DFT results

At the r2SCAN+rVV10 level, C10H9BrO3 (P21) shows an electron band mass of 2.00 m0.
According to PBEsol, Al2MgSiZn (I4mm) (+3% uniaxial strain along [110], other dimensions held) has an electronic DOS in a window of about ±0.2 eV centered on the Fermi energy of 0.333 states/eV per atom, a strain-induced change in total energy of 4.803 meV/atom and a uniaxial stress (tension positive) of 2.932 GPa.
At the r2SCAN+U level, FeGaLi2O4 (P2/m) shows an energy above the convex hull of 39 meV/atom and a density ρ of 4.70 g/cm^3.
According to r2SCAN, GeMgZn (P4/nmm) has a spectral reflectance R(λ) at 450 nm of 66 %, a spectral reflectance R(λ) at 550 nm of 55 %, a spectral reflectance R(λ) at 633 nm of 48 % and a spectral reflectance R(λ) at 650 nm of 46 %.
At the r2SCAN+rVV10 level, MnPuRbSe3 (P21/m) shows a hole effective mass along the b axis of 0.45 m0.
According to HSE06, LaO3 (Cmcm) has a calculated direct gap Eg^dir of 1.46 eV.
According to r2SCAN+U, K2Cr(CO3)(PO4) (P21/m) has a mean atomic volume of 14.5 Å3/atom.
According to r2SCAN+U+rVV10, FeO6Si2 (C2/c) has an energy above the convex hull of 95 meV/atom and a density ρ of 3.24 g/cm^3.
At the r2SCAN level, MgAg4 (I4/m) shows a real part of the dielectric function at 633 nm of -18 and an absorptive part ε2 of the complex permittivity for 633 nm light of 2.1.
According to r2SCAN, AgC2GaNb4 (P-6m2) has a density of states at the Fermi level of 0.46 per eV per atom.
At the r2SCAN level, BaCu2O2 (I41/amd) shows a modulus of elasticity in shear of 22.7 GPa, an E of 61.9 GPa, a Poisson's coefficient ν of 0.36, a density ρ of 5.98 g/cm^3, a bulk modulus B of 72.7 GPa and a universal anisotropy of 0.65.
According to HSE06, an Al interstitial in Al3GaN4 (Cm) has a charge-state transition level (-/0) referenced to the VBM of 4.64 eV and a charge-state transition level (-/0) under the CBM of 0.25 eV.
At the r2SCAN level, a neutral N vacancy defect in C4N3Ti8 (C2/m) (N-rich) shows an E_form of 3.21 eV.
According to r2SCAN, AlInP2 (P-4m2) has a ΔHf of -0.55 eV atom⁻¹.
At the r2SCAN level, Co2MoNb2Ta (Fmm2) shows a mean atomic volume of 15.0 Å3/atom.
At the HSE06 level, AlN4TaZn2 (Pc) shows a calculated band gap of 4.09 eV.
At the r2SCAN level, Mg2RhSc2 (I4/mmm) shows an absolute value of eQV_zz/h at the magnesium nucleus of 0.839 MHz, a highest pure quadrupole resonance frequency of magnesium of 0.252 MHz, an EFG Vzz (Rh) of 0.53 ×10²¹ V/m² and an EFG asymmetry parameter η at the Rh site of 0.00.
At the r2SCAN+rVV10 level, NiTe6V2 (C2/m) shows an elastic stiffness constant C46 of -6.5 GPa.
At the r2SCAN+rVV10 level, P63/mmc Ti2AlN(10-10) on P63/mmc Ti2GaC(10-10) shows an interfacial work of separation of 4.43 J/m2, a smallest cross-interface atomic separation of 2.07 Å and a contact potential difference V_CPD of -0.04 eV.
According to TASK, NbO6Rb2Ta (R3m) has a calculated band gap of 3.14 eV.
According to HSE06 with spin-orbit coupling where it matters, at 300 K, chalcopyrite AlAs2Ga has a HSE06 hole DOS mass of 0.73 m0.
At the r2SCAN level, Fe3ScTa2 (P4/mmm) (remark: metallic, and in good metals electrons carry most of the heat) shows a K/G of 2.00, a longitudinal speed of sound of 4.96 km/s, a vt of 2.71 km/s, a Debye-averaged speed of sound of 3.03 km/s, a characteristic Debye temperature Θ of 368 K and a glass limit of κ_lat of 0.96 W/m-K.
According to r2SCAN+rVV10, rhombohedral RbLaS2(10-14) on orthorhombic zinc orthostannate (100) [spinel (110)] has an interfacial work of separation of 1.37 J/m2, a smallest cross-interface atomic separation of 2.18 Å and an interfacial dipole energy of -0.183 eV.
According to HSE06+SOC, p-type carriers in chalcopyrite GeSb2Zn has a maximum power factor divided by relaxation time at room temperature with a Seebeck coefficient magnitude of at least 100 μV/K of 4.0 ×10¹⁰ W/(m K² s), a maximum power factor divided by relaxation time at 600 K with a Seebeck coefficient magnitude of at least 100 μV/K of 12 ×10¹⁰ W/(m K² s) and a maximum power factor divided by relaxation time at 900 K with a Seebeck coefficient magnitude of at least 100 μV/K of 30 ×10¹⁰ W/(m K² s).